Computed values

At the DFT (PBE) level, tetragonal Np4As2Te [I-42d] shows a total spin moment of 18.94 μB/formula unit. At the optB86b-vdW level, NaNiO2 [P21/c] (remark: other calculations of this phase find no net moment) shows a total spin moment of 1.00 μB/formula unit. According to DFT (r2SCAN), orthorhombic Yb3Cu4Si4 [Immm] has a total spin moment of 0.93 μB/formula unit. At the DFT (PBE) level, orthorhombic Bi3O3ClF2 [Aem2] shows a total spin moment of 0.00 μB/formula unit. According to DFT (r2SCAN), hexagonal Gd2Co3Ru3B4 [P6/mmm] has a total spin moment of 13.60 μB/formula unit. At the revTPSS level, tetragonal MnCoPt3Pd3 [P-4m2] (remark: another spin order may be lower) shows a total spin moment of 7.60 μB/formula unit. At the DFT (r2SCAN) level, Hf2CuSi3 [Imma] shows a total spin moment of 0.00 μB/formula unit. At the DFT (PBE) level, triclinic Hg2B6O11 [P1] shows a total spin moment of 0.00 μB/formula unit. At the r2SCAN+U level, monoclinic NaCuCoO4 [P2/m] shows a total spin moment of 1.00 μB/formula unit. At the r2SCAN+U level, triclinic MgCoSn2V3(PO4)6 [P1] shows a total spin moment of 8.00 μB/formula unit. At the DFT (r2SCAN) level, tetragonal Ag8Al [I4/mmm] shows a total spin moment of 0.00 μB/formula unit. According to DFT (r2SCAN), triclinic SrAl4SnO2(BO3)4 [P-1] has a total spin moment of 0.00 μB/formula unit. At the r2SCAN+U level, rhombohedral Mg3Mn4O8 [R-3m] shows a total spin moment of 0.00 μB/formula unit. According to revTPSS, Mg2CdFeO4 [P4/mmm] (remark: another spin order may be lower) has a total spin moment of 3.51 μB/formula unit. According to WC, hexagonal MoCo3 [P-6m2] (remark: other calculations of this phase find no net moment) has a total spin moment of 3.69 μB/formula unit. According to DFT (r2SCAN), monoclinic Na2Sr2PbO5 [Cm] has a total spin moment of 0.00 μB/formula unit. According to DFT (r2SCAN), tetragonal TaMoO4 [I4_1md] has a total spin moment of 0.00 μB/formula unit. At the DFT (r2SCAN) level, tetragonal Cu2CoMnS4 [I-42m] shows a total spin moment of 0.00 μB/formula unit. According to DFT (PBEsol), tetragonal La2MnZnAs2O2 [P-4m2] has a total spin moment of 0.00 μB/formula unit. According to DFT (r2SCAN), TeF4 [P212121] has a total spin moment of 0.00 μB/formula unit. At the rVV10 level, orthorhombic PtNO2F6 [Cmmm] shows a total spin moment of 1.00 μB/formula unit. According to DFT (r2SCAN), monoclinic LaTiNbO6 [Cm] has a total spin moment of 0.00 μB/formula unit. According to r2SCAN+U, trigonal CeNiV2O8 [P-3m1] has a total spin moment of 2.00 μB/formula unit. According to r2SCAN+rVV10, monoclinic Bi7RhSb24Se48 [Cm] has a total spin moment of 0.00 μB/formula unit.